Cu2CdSiS4 (I-42m) | r2SCAN+rVV10 | unit cell volume: 301.1 Å³ | number of formula units Z: 2
RhPt5 (Cmmm) | PET-MAD-S 1.6 (machine-learned potential) | volume of the conventional unit cell (Z = 2): 181.5 Å³
Mg3GeO5 (C2/m) | r²SCAN | unit cell volume (72 atoms): 740.2 Å³ | volume per atom: 10.28 Å³
Hf3TiSe8 (R-3m) | BEEF-vdW | cell volume (hexagonal axes): 981.0 Å³ | number of formula units Z: 3 | volume per atom: 27.25 Å³
Zn2Ni3O8 (C2/m) | HSE06 | cell volume (26 atoms): 251.7 Å³ | volume per atom: 9.680 Å³
Pb2CGe (Cm) | PBEsol | unit-cell volume (16 atoms): 387.4 Å³
PbGeSi2C2Sn2 (C2) | PBEsol (remark: doubtful: it relaxed to a cell whose proportions differ from the given one's by over 8%) | unit-cell volume (Z = 2): 307.5 Å³ | volume per atom: 19.22 Å³
Ta2NbCN2 (Ima2) | PBE | unit cell volume (Z = 4): 282.5 Å³
KLaZr2O6 (Amm2) | AM05 | unit cell volume: 282.5 Å³ | number of formula units Z: 2
PbSb2O6-type nickel antimonate | r2SCAN+U | cell volume V (Z = 1): 103.0 Å³
Nb3Ag (Pm-3m) | r²SCAN | conventional cell volume (4 atoms): 70.99 Å³
SnGeSeTe (R3m) | PBE | unit-cell volume (hexagonal axes): 338.0 Å³ | number of formula units Z: 3 | volume per atom: 28.17 Å³